{"compound": "ordered Sc0.5In0.5N", "space_group": "Pmma, #51", "method": "rev-vdW-DF2", "cell volume V (8 atoms) [Å³]": 113.4}
{"compound": "SrAgAs", "space_group": "P6_3/mmc, #194", "method": "r²SCAN", "cell volume V (6 atoms) [Å³]": 149.3, "volume per atom [Å³]": 24.88}
{"compound": "ordered Cd0.8Hg0.2Se", "space_group": "P6_3mc, #186", "method": "r²SCAN", "volume of the unit cell [Å³]": 581.9, "number of atoms in the cell": 20}
{"compound": "cubic CsPbF3", "method": "GGA-PBE", "unit-cell volume (5 atoms) [Å³]": 117.8, "volume per atom [Å³]": 23.56}